Computed values

We ran r2SCAN on Cs4Rb3Ni2F11 (I4/mmm) and found that its M_tot is 0.00 μB per formula unit.